Simulation summary

[r²SCAN+rVV10] Bi5ClSr8 [I-4, No. 82]: effective hole mass parallel to the ab plane = 0.46 mₑ, effective mass of holes in the c direction = 0.76 mₑ
[r²SCAN+rVV10] PuRb3S6Tm2 [C2/m, No. 12]: a-axis hole mass m_h,a = 35 mₑ, m_h* (∥ b) = 42 mₑ
[r2SCAN meta-GGA] NaZn2(HPO4)(PO4) [P-1]: hole mass 10° off the (010) normal = 4.2 mₑ, a-axis hole mass m_h,a = 6.9 mₑ
[r²SCAN+rVV10] K2NaGaAs2 [Ibam]: a-axis hole mass m_h,a = 0.76 mₑ, effective mass of holes in the c direction = 1.6 mₑ, m_h* (∥ b) = 17 mₑ